Calculated properties

the study of a defect (r²SCAN+rVV10, against HSE06's band edges) predicts that the point defect Sn_Te in tetragonal Be₄CdTe₅ (I4̄m2) has a defect's formation energy in mid-gap, under the growth that favours it of 1.01 eV. the study of a defect (r²SCAN, against HSE06's band edges) gives the point defect Naᵢ in rhombohedral AlBiO₃ (R3c) a defect's formation energy in mid-gap, under the growth that favours it of 3.75 eV and a mid-gap cost of interstitial Na from its element of 1.94 eV. the study of a defect (r²SCAN, against HSE06's band edges) gives interstitial Cl in CaYMgNbO6 (P21) a defect's formation energy in mid-gap, under the growth that favours it of 5.19 eV and a mid-gap cost of interstitial Cl from its element of 3.88 eV. the study of a defect (r²SCAN+rVV10, against HSE06's band edges) gives Ti on Zn's site in CdZn4Te4Se (Imm2) a defect's formation energy in mid-gap, under the growth that favours it of 1.34 eV and a defect's formation energy in mid-gap on its cheapest site, under the growth that favours it of 1.34 eV. the study of a defect (r²SCAN, against HSE06's band edges) gives the point defect B_C in 8H-CSi (P6₃mc) a defect's formation energy in mid-gap, under the growth that favours it of 1.61 eV. the study of a defect (r²SCAN, against HSE06's band edges) gives the point defect Inᵢ in orthorhombic GaO (Imm2) a defect's formation energy in mid-gap, under the growth that favours it of 1.73 eV and an interstitial's formation energy in mid-gap, from its element of 1.73 eV. the study of a defect (r²SCAN+rVV10, against HSE06's band edges) gives the point defect Sᵢ in monoclinic B₂C₁₈F₁₂O₄ (P2₁/c) a defect's formation energy in mid-gap, under the growth that favours it of 0.78 eV and an interstitial's formation energy in mid-gap, from its element of 0.78 eV. the study of a defect (r²SCAN, against HSE06's band edges, with one trapped carrier's self-interaction removed) predicts that the point defect Naᵢ in K2NiF4-type Ca₂O₄Si has a defect's formation energy in mid-gap, under the growth that favours it of 2.98 eV and an interstitial's formation energy in mid-gap, from its element of 2.89 eV.